Within r2SCAN, a dilute Cu solute in V3Fe in Fm-3m is found to have a ΔH_sol(Cu) of 0.45 eV, an enthalpy of solution of Cu at saturation of 0.45 eV, a change in supercell volume due to one Cu atom of 3.3 Å^3 and an excess of the dissolution enthalpy at saturation over its element-referenced value of 0.00 eV.